| Compound | Symmetry | System | Method | Remark | Result |
|---|---|---|---|---|---|
| Ti2Ir | I4/mmm | - | DFT (r2SCAN) | - | average atomic basin volume of titanium from Bader analysis 11.3 Å^3; average atomic basin volume of iridium from Bader analysis 22.4 Å^3 |
| amorphous niobium-oxygen (28.6 at.% Nb and 71.4 at.% O) | - | substitutional Ta impurity at the Nb site, mean over sites | DFT (r2SCAN) | the same calculation in HSE06 failed its lab check; a learned potential made the glass | (0/+) donor level above the valence band 0.35 eV; (-/0) acceptor level above the valence band 3.15 eV; (2-/-) double acceptor level above the valence band 3.18 eV; (2-/0) transition level above the valence band 3.17 eV |
| B$_{2}$OS$_{2}$ | Cmc2$_{1}$ | temperature: 300, grain: 20 | DFT (r2SCAN) | - | lattice contribution to the thermal conductivity at 300 K, maximized over direction (Boltzmann equation, r2SCAN functional) 37.37 W/(m·K); isotopically pure average lattice thermal conductivity at 300 K (r2SCAN, BTE) 35.49 W/(m·K); four-phonon (4ph) share of scattering among the phonons responsible for heat transport at 300 K from the Peierls–Boltzmann equation in r2SCAN 1.8 %; thermal-conductivity-weighted median phonon mean free path at 300 K from r2SCAN BTE calculations 88.3 nm; aa component of the lattice thermal conductivity tensor at 300 K (BTE with r2SCAN force constants) 37.37 W/(m·K); lattice thermal conductivity along the b axis at 300 K (BTE, r2SCAN) 30.96 W/(m·K) |
| HfMoSi$_{4}$ (110) surface | P4/mmm | 9.1 Å film | WC | doubtful: it includes the strain energy of another functional's geometry | surface formation energy 2.0 J/m2 |
| NaY(PO4)F | C2/m | Mg on Y's site | hybrid DFT (HSE06) | further charges may be stable | (-/0) acceptor level above the valence band 0.88 eV; (-/0) acceptor level below the conduction band 6.64 eV |
| ScMg3Zr2 | C2/m | - | DFT (r2SCAN) | - | interband ε$_{2}$ at 3 eV 13; interband ε$_{2}$ at 5 eV 4.9 |
| Tl3AsSe4 | Pnma | - | r2SCAN+rVV10 | - | number of electrons in occupied 4p states per Se atom 4.4; DOS-weighted average of E − E$_{VBM}$ over occupied Se 4p states -2.24 eV |
| La$_{6}$PtSn$_{2}$ | P$\bar{6}$2m | - | DFT (r2SCAN) | - | magnetic moment per atom 0.0 μ_B/atom |